First-principles data

r2SCAN meta-GGA gives Ca2GaSi3 (space group No. 44) a mean Bader charge (Ca) of 1.36 e, a mean Bader charge (Ga) of -0.50 e and a mean Bader charge (Si) of -0.74 e.
r²SCAN+rVV10 predicts that Rh3In2S2 (space group R-3m) has a volume of 17.6 Å³/atom.
DD-RSH-CAM gives N_O in Sr2GaNbO6 (space group No. 87) (crystallographic site 4e, x/a = 0, y/b = 0, z/c = 0.25) (remark: further charges may be stable) a transition level above valence band (+3/+2) of 1.46 eV, a transition level below conduction band (+3/+2) of 4.67 eV, a transition level above valence band (+2/-1) of 2.45 eV and a transition level below conduction band (+2/-1) of 3.67 eV.
DFT (PBEsol) predicts that the (001) Pt3AgCu8 surface (space group No. 12) (slab thickness = 12.8 Å) (remark: doubtful: the cells may differ in a second way, such as a distortion that only some of them made, so their differences needn't come from the stated change) has a work function of 4.98 eV.
r2SCAN meta-GGA predicts that La3RhPt (space group No. 11) has a bulk modulus of 57 GPa.
r²SCAN+rVV10 gives C7H6BNO3 (space group No. 14) a quadrupole coupling size (N) of 5.57 MHz and a highest NQR line (N) of 5.32 MHz.
r2SCAN meta-GGA predicts that CsHgPdF5 (space group No. 74) has a formation energy of -1.92 eV/atom.
r²SCAN shifted to the HSE06 gap predicts that sodalite-type Mg4P6N12S has a refractive index at long wavelengths of 1.90, an electronic permittivity of 3.60, a refractive index at 589 nm of 1.93, a Abbe number of 48, an onset of direct absorption at 1 per μm of 6.99 eV and a theoretical onset above band gap of 0.64 eV.
As measured, HfN (Fm-3m) has a formation enthalpy of -373.6 kJ/mol (cubic, 298 K). RPA@r²SCAN gives rock-salt HfN (space group Fm-3m) a formation energy of -1.77 eV/atom.
r2SCAN meta-GGA gives Sc2W4Ge3C3 (space group No. 15) a mean Bader charge (Sc) of 1.58 e, a mean Bader charge (W) of 1.05 e, a mean Bader charge (Ge) of -0.74 e and a mean Bader charge (C) of -1.73 e.
r2SCAN meta-GGA predicts that Ag2GeSiS4 (space group Pmn21) has a switching barrier upper bound of 141 meV/atom, a polar well depth upper bound of 141 meV/atom, an ideal switching field upper bound of 37.7 MV/cm and a non-polar reference's energy above the crystal of 141 meV/atom.
r2SCAN meta-GGA predicts that stannite Cu2CdSnSe4 (space group I-42m) has an elastic constant (C11) of 78.2 GPa, an elastic constant (C12) of 52.5 GPa, an elastic constant (C13) of 51.2 GPa, an elastic constant (C33) of 76.8 GPa, an elastic constant (C44) of 30.3 GPa and an elastic constant (C66) of 32.7 GPa.